Simulation summary

At the r²SCAN level, Na2LiNpS4 (P2/m) shows an electrons per atom (filled shells, Np 6d) of 2.6, an electrons per atom (filled shells, Np 5f) of 3.9, a band centre from the valence band top (filled shells, Np 5f) of -1.08 eV, an electrons per atom (filled shells, S 3p) of 4.7 and a band centre from the valence band top (filled shells, S 3p) of -1.89 eV.
At the r²SCAN level, Y2CuGe (P2_1/m) shows an electrons per atom (filled shells, Y 4d) of 2.0, a band centre from the Fermi level (filled shells, Y 4d) of -1.94 eV, an electrons per atom (filled shells, Cu 3d) of 9.7, a band centre from the Fermi level (filled shells, Cu 3d) of -3.34 eV, an electrons per atom (filled shells, Ge 4s) of 1.4 and a band centre from the Fermi level (filled shells, Ge 4s) of -8.70 eV.